manganese dichloride (P4/nbm, #125) by hybrid DFT (HSE06) => net magnetization 0.00 μ_B/atom
PtK₂O₂ (Immm, #71) by hybrid DFT (HSE06) => calculated min. direct gap 3.70 eV, calculated E_g^SOC 3.58 eV, calculated minimum vertical band gap in the presence of SOC 3.72 eV
Ga₃AsTe₃ (Pmn2₁, #31) by r²SCAN+rVV10 => shear modulus G 25.6 GPa, elastic modulus 63.5 GPa, Poisson ratio (ν) 0.24, D_calc 5.56 g/cm^3, B 40.5 GPa, universal anisotropic index 0.85
SnBi₁₂O₂₀ (I23, #197), H interstitial defect, in the growth that favours it most by r²SCAN with HSE06 band edges => defect formation energy of the +1 charge state for E_F at the valence band edge -1.60 eV, defect formation energy of the -1 charge state for E_F at the valence band edge 4.21 eV
CuInSn2Se5 (Cmc21) by r²SCAN+rVV10 => magnitude of the In quadrupole coupling constant 132 MHz, highest In NQR frequency 21.9 MHz
HfPbRa₂O₆ (Fm3̄m, #225) by r²SCAN shifted to the HSE06 gap => E_onset (direct absorption, α = 10/μm) 4.27 eV, direct absorption coefficient at 589 nm 0.00 per μm, η_max of an ideal 0.5 μm thick solar cell (direct transitions only) 0.4 %
MgTl₂SiS₄ (I4̄2m, #121) by DFT (r2SCAN) => conduction-band density-of-states effective mass 0.38 m_0, effective density of states in the conduction band at 300 K 5.8e+18 cm⁻³, energy separation to the next conduction band 2.65 eV, effective mass of holes 0.80 m_0, DOS effective mass m*_DOS (holes) 1.4 m_0, effective density of states at the valence band edge at 300 K 4e+19 cm⁻³
Ti₂Si (I4/mcm, #140) by DFT (r2SCAN) => D_calc 4.44 g/cm^3, decomposition energy (negative if stable) -1 meV per atom, atomization energy per atom 5.38 eV per atom, electronic density of states at the Fermi level N(E_F) 0.43 per eV per atom
PbGeP₂O₈ (C2/c, #15), conduction electrons by r²SCAN + spin-orbit coupling => Seebeck coefficient at 600 K and a carrier concentration of 1e+18 cm⁻³ -583 μV/K, Seebeck coefficient at 600 K and a carrier concentration of 1e+19 cm⁻³ -386 μV/K, Seebeck coefficient at 600 K and a carrier concentration of 1e+20 cm⁻³ -200 μV/K, Seebeck coefficient at 600 K and a carrier concentration of 1e+21 cm⁻³ -65 μV/K
SnCu₄S₄ (Pnma, #62) by DFT (r2SCAN) => density of states at the Fermi level 0.006 per eV per atom
PtTiO₄ (Imm2, #44) by DFT (LDA) (remark: doubtful: it includes the strain energy of another functional's geometry) => heat of formation -2.21 eV per atom
TiO₂(110) [P4₂/mnm]/AgI(110) heterostructure by r²SCAN+rVV10 with HSE06 band edges => valence band offset ΔE_v (positive if lower in AgI) -2.17 eV, conduction band offset ΔE_c (positive if lower in AgI) -1.07 eV
K0.5Na0.5NbO3/PbSn0.75Ti0.25O3 on KTaO3(001) by a dielectric-dependent hybrid + spin-orbit coupling (remark: this method failed a lab check: barrier for electrons) => conduction band offset ΔE_c (positive if lower in K₀.₅Na₀.₅NbO₃) 0.973 eV
Al₂MgSe₄ (Fd3̄m, #227) by r²SCAN+rVV10 => heat of formation -1.12 eV per atom
Co₃Si (P6₃/mmc, #194) by hybrid DFT (HSE06) => lowest zone-centre optic mode frequency (negative when imaginary) -27.18 cm⁻¹
GaIn₃ScN₅ (R3m, #160), -1.5% biaxial strain in the (0001) plane by DFT-PBEsol => lowest zone-centre optic mode frequency (negative when imaginary) 47.80 cm⁻¹